Computed values

- MgCoGe (P4/nmm), Co–Mg antisite pair, charge: 0: r2SCAN E_f (close antisite pair) 2.39 eV
- Nb₅AlSb₂ (I4/mcm), Al–Sb antisite pair, charge: 0: r2SCAN E_f (close antisite pair) 0.65 eV
- Mn₅Ge₃ (P6₃/mcm), Ge–Mn antisite pair, charge: 0: r2SCAN E_f (close antisite pair) 1.94 eV
- orthorhombic Sc₂W₃O₁₂, Sc–W antisite pair, charge: 0: r2SCAN E_f (close antisite pair) 4.50 eV
- InMo₃Se₃ (P6₃/m), In–Mo antisite pair, charge: 0: r2SCAN+rVV10 E_f (close antisite pair) 6.15 eV
- CaRhSn₂ (Cmcm), Ca–Sn antisite pair, charge: 0: r2SCAN E_f (close antisite pair) 2.12 eV
- CaMgSi (Pnma), Ca and Mg on each other's sites, charge: 0: r2SCAN E_f (close antisite pair) 1.31 eV
- h-BN, B–N antisite pair, charge: 0: r2SCAN+rVV10 E_f (close antisite pair) 8.18 eV
- Li₃TaO₄ (P2/c), Li–Ta antisite pair, charge: 0: r2SCAN E_f (close antisite pair) 1.70 eV
- MnFeGe (P-3m1), Fe–Mn antisite pair, charge: 0: r2SCAN E_f (close antisite pair) 0.33 eV
- Ruddlesden-Popper Sr2TiO4 (I4/mmm), Sr and Ti on each other's sites, charge: 0: r2SCAN E_f (close antisite pair) 5.61 eV
- double perovskite Ba₂ZnOsO₆, Os–Zn antisite pair, charge: 0: r2SCAN E_f (close antisite pair) 2.18 eV
- ThNi₅ (P6/mmm), Ni–Th antisite pair, charge: 0: r2SCAN E_f (close antisite pair) 6.45 eV
- orthorhombic La₄Ni₃O₁₀ (Cmce), La–Ni antisite pair, charge: 0: r2SCAN+U E_f (close antisite pair) 4.73 eV